Calculated properties

compound & symmetry & functional & result \\
\hline
Sc$_2$FeAlC & P4/mmm & r2SCAN+rVV10 & atomic volume 14.9 Å3/atom \\
ordered InAs$_{0.25}$P$_{0.75}$ & Amm2 & B3LYP & calculated direct gap E$_g$^dir 0.92 eV; bandgap calculated with spin–orbit coupling (SOC) 0.86 eV; mass density 4.73 g/cm^3; E$_{compound}$ − E$_{competing}$ phases 6 meV/atom \\